BiF3 (Pnma, #62), mobile holes (h⁺) / r²SCAN + SOC / Seebeck coefficient at 600 K (doping 1e+18 per cm³): 805 μV/K / Seebeck coefficient at 600 K (doping 1e+19 per cm³): 606 μV/K / Seebeck coefficient at 600 K (doping 1e+20 per cm³): 408 μV/K / Seebeck coefficient at 600 K (doping 1e+21 per cm³): 210 μV/K
Hf3Pd3Sb4 (I-43d, #220) / r2SCAN meta-GGA / shear modulus: 50 GPa / Young's modulus: 133 GPa
ordered GaP0.75Sb0.25 (Amm2, #38) / r2SCAN meta-GGA / lowest optical phonon at the zone centre (negative if imaginary): 53.35 cm⁻¹ / mean lattice thermal conductivity at 300 K: 28.15 W/(m K) / mean lattice thermal conductivity at 300 K with a single isotope of each element: 29.16 W/(m K)
Cs2MnZr3O8 (R3m) / r²SCAN+U / net magnetic moment: 0.0 μB per atom